Crystal, Symmetry, System, Functional, Remark, Result
AuAgBr5, C2/m, -, DFT (PBEsol), "doubtful: the cells may differ in a second way, such as a distortion that only some of them made, so their differences needn't come from the stated change", "near-Fermi-level density of states (DOS, window half-width ≈ 0.2 eV) 0.344 states/eV per atom"
Ca2CoNiIn4, Amm2, on the lattice of Ca2NiAuIn4, DFT-LDA, -, "near-Fermi-level density of states (DOS, window half-width ≈ 0.2 eV) 0.725 states/eV per atom; spin polarization P close to the Fermi level -19.12 %; maximum site-projected spin moment 0.471 Bohr magnetons"
L12 ZrPt3, -, -, r2SCAN meta-GGA, -, "near-Fermi-level density of states (DOS, window half-width ≈ 0.2 eV) 0.158 states/eV per atom; average Fermi velocity 3.885 10⁵ m/s; ħω_p (directional average) 2.316 eV; bulk resistivity × MFP, directional mean 61.71 10⁻¹⁶ Ω m²"
Na2SnAs2, P-3m1, -, EV93, -, "near-Fermi-level density of states (DOS, window half-width ≈ 0.2 eV) 0.238 states/eV per atom"
Rh3Ag2Sb, P-3m1, +1.2% biaxial strain in the (0001) plane, rMS-RPBEl, -, "near-Fermi-level density of states (DOS, window half-width ≈ 0.2 eV) 0.918 states/eV per atom"
MgScGa, P63/mmc, "(10-10) face, 4.1 Å film", DFT (PBEsol), -, "near-Fermi-level density of states (DOS, window half-width ≈ 0.2 eV) 1.227 states/eV per atom"
Sc2MoMn, P4mm, "(1 1 0) face, 6.4 Å film", HSE06 hybrid DFT, -, "near-Fermi-level density of states (DOS, window half-width ≈ 0.2 eV) 0.614 states/eV per atom"
TaRu3Si2, P4/mmm, -, r2SCAN meta-GGA, -, "near-Fermi-level density of states (DOS, window half-width ≈ 0.2 eV) 0.501 states/eV per atom"
In2Te, C2/m, -4.5% biaxial strain in the (001) plane, r2SCAN meta-GGA, -, "near-Fermi-level density of states (DOS, window half-width ≈ 0.2 eV) 0.270 states/eV per atom"
Ca2TaPt4Si3, P-4m2, -, MS2, -, "near-Fermi-level density of states (DOS, window half-width ≈ 0.2 eV) 0.650 states/eV per atom"
ScZr4In, Cmmm, "(010) surface, 7.1 Å film", r2SCAN+SOC, -, "near-Fermi-level density of states (DOS, window half-width ≈ 0.2 eV) 1.818 states/eV per atom"
Li2CdSn, F-43m, on the lattice of Li2MgSn, DFT (PBEsol), -, "near-Fermi-level density of states (DOS, window half-width ≈ 0.2 eV) 0.107 states/eV per atom"
PtPd3, P-6m2, -, TASK, -, "near-Fermi-level density of states (DOS, window half-width ≈ 0.2 eV) 1.885 states/eV per atom; average Fermi velocity 2.735 10⁵ m/s"
Hf2CSb, R-3m, on the lattice of Ti2CSb, MS1, -, "near-Fermi-level density of states (DOS, window half-width ≈ 0.2 eV) 0.484 states/eV per atom; average Fermi velocity 5.745 10⁵ m/s"
TaVN, P3m1, "(11-20) face, 7.5 Å film", optPBE-vdW, -, "near-Fermi-level density of states (DOS, window half-width ≈ 0.2 eV) 0.822 states/eV per atom"
Sc4SiPS2, I-4m2, "(1 0 0) face, 10.5 Å film", HISS, doubtful, "near-Fermi-level density of states (DOS, window half-width ≈ 0.2 eV) 0.204 states/eV per atom"